crystal; space group; method; result
FeSi-type RuSi; -; DFT-r2SCAN; "unit cell volume (Z = 4) 104.4 Å³; volume per atom 13.05 Å³"
Zr2TiSSe5; Cm; BEEF-vdW; "cell volume V 470.7 Å³; number of formula units Z 2"
Mn6Ir2N; Pmma; DFT-r2SCAN; "conventional cell volume 234.4 Å³; number of atoms in the cell 18; volume per atom 13.02 Å³"
Sc3Pd4In; Im-3m; DFT-r2SCAN; "unit cell volume (16 atoms) 283.0 Å³; volume per atom 17.69 Å³"